amorphous AlN, Ti on Al's site, mean over sites by hybrid DFT (HSE06) (remark: this method missed its lab check in oxides; a learned potential made the glass; only 1 of 6 sites gave a value) → ε_vert(0→-1) − E_VBM 3.75 eV, vertical CTL (0 → -1) depth from the CBM -0.28 eV
amorphous Al-O-N (42.9 at.% O and 14.3 at.% N, balance Al), F dopant on a N site (F(N)), mean across sites by hybrid DFT (HSE06) (remark: this method missed its lab check in oxides; a learned potential made the glass; only 3 of 6 sites gave a value) → ε_vert(0→+1) − E_VBM 1.04 eV, vertical CTL (0 → +1) depth from the CBM 3.69 eV
amorphous O-In-Ga-Zn (14.3 at.% In, 14.3 at.% Ga and 14.3 at.% Zn, balance O), Cu dopant on an In site (Cu(In)), mean across sites by hybrid DFT (HSE06) (remark: this method missed its lab check; a learned potential made the glass; only 1 of 6 sites gave a value) → ε_vert(+1→0) − E_VBM 3.18 eV, vertical CTL (+1 → 0) depth from the CBM -0.48 eV, ε_vert(-1→-2) − E_VBM 4.02 eV, vertical CTL (-1 → -2) depth from the CBM -1.52 eV
amorphous O-Zr-Si (16.7 at.% Zr and 16.7 at.% Si, balance O), Ti dopant on a Zr site (Ti(Zr)), mean across sites by hybrid DFT (HSE06) (remark: this method missed its lab check; a learned potential made the glass; only 1 of 6 sites gave a value) → ε_vert(0→+1) − E_VBM -0.39 eV, vertical CTL (0 → +1) depth from the CBM 5.89 eV, ε_vert(-2→-1) − E_VBM 4.14 eV, vertical CTL (-2 → -1) depth from the CBM 1.36 eV
amorphous SiO2, Cr on Si's site, mean over sites by hybrid DFT (HSE06) (remark: this method missed its lab check; a learned potential made the glass; HSE06 spreads holes too much in silica; only 2 of 6 sites gave a value) → ε_vert(+1→+2) − E_VBM -1.30 eV, vertical CTL (+1 → +2) depth from the CBM 8.82 eV
amorphous O-Ti (33.3 at.% Ti, balance O), Fe interstitial (Feᵢ), mean across sites by hybrid DFT (HSE06) (remark: this method missed its lab check; a learned potential made the glass) → ε_vert(+4→+3) − E_VBM 2.31 eV, vertical CTL (+4 → +3) depth from the CBM 1.94 eV, ε_vert(+3→+2) − E_VBM 3.36 eV, vertical CTL (+3 → +2) depth from the CBM 0.88 eV, ε_vert(+2→+3) − E_VBM 1.26 eV, vertical CTL (+2 → +3) depth from the CBM 2.98 eV
amorphous SrTiO3, holes trapped by the film itself, mean over sites by hybrid DFT (HSE06) (remark: this method missed its lab check; a learned potential made the glass) → ε_vert(+1→0) − E_VBM 2.74 eV, vertical CTL (+1 → 0) depth from the CBM 2.06 eV
amorphous O-La-Si (18.2 at.% La and 18.2 at.% Si, balance O), C dopant on an O site (C(O)), mean across sites by hybrid DFT (HSE06) (remark: this method missed its lab check; a learned potential made the glass) → ε_vert(0→+1) − E_VBM 1.24 eV, vertical CTL (0 → +1) depth from the CBM 4.59 eV, ε_vert(-1→0) − E_VBM 1.50 eV, vertical CTL (-1 → 0) depth from the CBM 4.33 eV, ε_vert(-1→-2) − E_VBM 4.93 eV, vertical CTL (-1 → -2) depth from the CBM 0.90 eV
amorphous O-Al-Mg (28.6 at.% Al and 14.3 at.% Mg, balance O), Te dopant on an Al site (Te(Al)), mean across sites by hybrid DFT (HSE06) (remark: this method missed its lab check; a learned potential made the glass; often inside a band) → ε_vert(+2→+3) − E_VBM -0.58 eV, vertical CTL (+2 → +3) depth from the CBM 5.76 eV, ε_vert(+1→+2) − E_VBM -0.43 eV, vertical CTL (+1 → +2) depth from the CBM 5.64 eV, ε_vert(+1→0) − E_VBM 5.60 eV, vertical CTL (+1 → 0) depth from the CBM -0.43 eV
amorphous O-Hf-Si (16.7 at.% Hf and 16.7 at.% Si, balance O), Nb dopant on a Hf site (Nb(Hf)), mean across sites by hybrid DFT (HSE06) (remark: this method missed its lab check; a learned potential made the glass; often inside a band) → ε_vert(0→-1) − E_VBM 6.00 eV, vertical CTL (0 → -1) depth from the CBM -0.06 eV
amorphous O-Zr (33.3 at.% Zr, balance O), Br interstitial (Brᵢ), mean across sites by hybrid DFT (HSE06) (remark: this method missed its lab check; a learned potential made the glass) → ε_vert(0→+1) − E_VBM 0.17 eV, vertical CTL (0 → +1) depth from the CBM 4.98 eV, ε_vert(0→-1) − E_VBM 3.11 eV, vertical CTL (0 → -1) depth from the CBM 2.09 eV
amorphous O-La-Hf (18.2 at.% La and 18.2 at.% Hf, balance O), H interstitial (Hᵢ), mean across sites by hybrid DFT (HSE06) (remark: this method missed its lab check; a learned potential made the glass) → ε_vert(-1→0) − E_VBM 0.16 eV, vertical CTL (-1 → 0) depth from the CBM 5.17 eV
amorphous HfO2, W on Hf's site, mean over sites by hybrid DFT (HSE06) (remark: this method missed its lab check; a learned potential made the glass) → ε_vert(0→+1) − E_VBM 2.51 eV, vertical CTL (0 → +1) depth from the CBM 3.11 eV, ε_vert(-1→0) − E_VBM 3.13 eV, vertical CTL (-1 → 0) depth from the CBM 2.49 eV
amorphous O-W (25 at.% W, balance O), H dopant on an O site (H(O)), mean across sites by hybrid DFT (HSE06) (remark: this method missed its lab check; a learned potential made the glass; only 1 of 6 sites gave a value) → ε_vert(-1→0) − E_VBM 2.39 eV, vertical CTL (-1 → 0) depth from the CBM 1.46 eV
amorphous La2O3, Se on O's site, mean over sites by hybrid DFT (HSE06) (remark: this method missed its lab check; a learned potential made the glass; often inside a band) → ε_vert(+1→+2) − E_VBM -0.02 eV, vertical CTL (+1 → +2) depth from the CBM 4.72 eV
amorphous O-Ta (28.6 at.% Ta, balance O), Ge dopant on a Ta site (Ge(Ta)), mean across sites by hybrid DFT (HSE06) (remark: this method missed its lab check; a learned potential made the glass) → ε_vert(0→-1) − E_VBM 3.07 eV, vertical CTL (0 → -1) depth from the CBM 1.78 eV, ε_vert(-2→-1) − E_VBM 2.02 eV, vertical CTL (-2 → -1) depth from the CBM 2.86 eV, ε_vert(-3→-2) − E_VBM 1.36 eV, vertical CTL (-3 → -2) depth from the CBM 3.52 eV